Simulation summary

Within r2SCAN, RbClO4 (space group Pnma) is found to have a unit cell volume (Z = 4) of 388.1 Å³.